LiAg4Zn4 (I4/mmm) / HISS / unit cell volume 284.3 Å³ / number of formula units Z 2